Simulation summary

[DD-r2SCANH+SOC] BeZn₃S₄ [I4̄2m]: computed band gap = 4.60 eV